crystal & space group & method & result \\
\hline
monoclinic scandium gallium aluminum nitride ScGaAl8N10 & Cm, no. 8 & DFT-HSE06 & volume of the unit cell 434.2 Å³; number of atoms in the cell 40 \\
antifluorite magnesium germanide & - & rVV10 & volume of the unit cell 266.0 Å³; number of formula units Z 4 \\
Ta2VSi6 & C222 & DFT-PBEsol & volume of the unit cell (18 atoms) 247.8 Å³ \\
orthorhombic Ir4Co3Ru2 intermetallic & Imm2, no. 44 & PET-OMat-S (machine-learned potential) & volume of the unit cell (Z = 2) 236.7 Å³ \\
cubic RhSbSe & P2_13, no. 198 & r2SCAN+rVV10 & volume of the unit cell 238.3 Å³; number of atoms in the cell 12 \\
La2Sc2Si3 & P-6m2 & DFT-PBEsol & volume of the unit cell 196.6 Å³; number of formula units Z 1; volume per atom 28.09 Å³ \\
tetragonal Ru2Ni7PtPd2 intermetallic & I4mm, no. 107 & PET-OMat-S (machine-learned potential) & volume of the unit cell (Z = 2) 300.2 Å³ \\
rhombohedral BaScAlB2O7 & R3, no. 146 & DFT-PBEsol & volume of the unit cell (hexagonal axes) 576.2 Å³; number of formula units Z 3; volume per atom 16.00 Å³ \\